Simulation summary

Within WC, Cu3Au-type PdCu3 is found to have a unit cell volume (Z = 1) of 49.36 Å³ and a volume per atom of 12.34 Å³.

LiMoGa2 (No. 139) was studied in r2SCAN, where its unit cell volume equals 114.4 Å³, its number of formula units Z equals 2 and its volume per atom equals 14.30 Å³.

Within HSE06, Ga3AlN4 (Pmn21) is found to have a unit cell volume (16 atoms) of 177.9 Å³ and a volume per atom of 11.12 Å³.

Within r2SCAN, Sr2Zn3Ge (No. 25) is found to have a unit cell volume (Z = 1) of 150.1 Å³.

Within HSE06, Ra2TeH2 (I4/mmm) is found to have a unit cell volume (Z = 2) of 292.5 Å³.

Within r2SCAN, Cu2ZnSiTe4 (No. 7) is found to have a unit cell volume of 425.3 Å³, a number of formula units Z of 2 and a volume per atom of 26.58 Å³.

Within r2SCAN, SrGa2P2 (No. 166) is found to have a unit cell volume (hexagonal axes) of 335.7 Å³ and a number of atoms in the cell of 15.

Ba2ZrPbO6 (P4/mmm) was studied in PBE, where its unit cell volume (10 atoms) equals 156.1 Å³ and its volume per atom equals 15.61 Å³.

Within PBEsol, skutterudite EuRu4Sb12 is found to have a unit cell volume of 796.4 Å³ and a number of formula units Z of 2.

YScGa2O6 (No. 146) was studied in MACE-MPA-0 (machine-learned potential), where its unit cell volume (hexagonal axes) equals 349.8 Å³ and its number of atoms in the cell equals 30.

Within r2SCAN, NaLaZr2O6 (Imm2) is found to have a unit cell volume (Z = 2) of 270.4 Å³.

Within HSE06, SrMgCuGa (No. 160) is found to have a unit cell volume (hexagonal axes, 12 atoms) of 302.1 Å³.

Within r2SCAN+U, β-MnTe2O5 is found to have a unit cell volume of 497.0 Å³ and a number of atoms in the cell of 32.

Within r2SCAN, Ag3Cu3Sn2 (No. 6) is found to have a unit cell volume (8 atoms) of 132.2 Å³.

BaGdCuFeO5 (No. 99) was studied in r2SCAN+U, where its unit cell volume equals 117.3 Å³ and its number of formula units Z equals 1.

Within r2SCAN+D4, TiVTe4 (No. 10) is found to have a unit cell volume of 161.2 Å³ and a number of formula units Z of 1.